DFT results

crystal & symmetry & system & method & result \\
\hline
γ-magnesium silver antimonide & - & - & r2SCAN, from the optical spectrum & plasma energy of the free electrons 2.48 eV \\
CaCu$_2$Cd$_3$ & P6/mmm, no. 191 & element: Ca & a learned potential, harmonic, on a structure that the potential relaxed and DFT didn't & lowest optical phonon at Γ (negative if imaginary) by a learned potential 42 cm⁻¹; highest phonon at Γ without the LO shift by a learned potential 209 cm⁻¹; lowest phonon among the waves that double the cell (negative if imaginary) by a learned potential -24 cm⁻¹; most imaginary phonon (negative, or 0 if there is none) by a learned potential -24 cm⁻¹; top of the phonon spectrum by a learned potential 236 cm⁻¹ \\
arsenic & Cmce, no. 64 & atomically thin sheet, 2-layer slab & PBE+D3(BJ) & cleavage energy 0.7 J/m² \\
KTaTe$_3$ & Cmc2$_1$, no. 36 & - & r2SCAN+rVV10 & net magnetic moment 0.0 μB per atom \\
ThHfO$_4$ & C2/c, no. 15 & - & r2SCAN & density 9.69 g/cm³; energy above competing phases 55 meV/atom; cohesive energy 7.89 eV/atom \\
Al$_3$O$_4$Cl & R$\bar{3}$, no. 148 & - & r2SCAN+rVV10 & net magnetic moment 0.0 μB per atom \\
VTcCl6 & P2/m & - & r2SCAN+U+rVV10 & density 3.45 g/cm³; energy above competing phases 70 meV/atom; states at Fermi level 0.12 per eV per atom \\
inverse perovskite Sc$_3$InN & - & - & PBEsol & phonon-limited resistivity at 300 K along the best direction 19.55 μΩ cm; ratio of the highest to the lowest resistivity by direction 1.00; phonon-limited resistivity at 77 K by Ziman's formula 1.46 μΩ cm; rise of the phonon-limited resistivity with temperature at 300 K 0.43 % per K; Drude lifetime of the electrons at 300 K 28.4 fs; plasma energy in PBEsol 2.97 eV \\